Ba3Zr2TiO9 (P-3m1, trigonal), T/K = 300 / r²SCAN / cutoff frequency for 50% of the phonon heat transport in 100 nm grains 150 cm⁻¹ / cutoff frequency for 90% of the phonon heat transport in 100 nm grains 281 cm⁻¹